Ca2MnI6, neutral Mn vacancy in a sheet, 36-atom cell by r²SCAN => out-of-plane distance between the outermost atoms 3.637 Å, average nearest-neighbor outward relaxation at the defect site 0.194 Å, maximum host-atom displacement 0.196 Å